Calculated properties

At the LAK level, Zr2MgO5 (Cmcm) shows a volume of the conventional unit cell of 438.2 Å³ and a number of atoms in the cell of 32.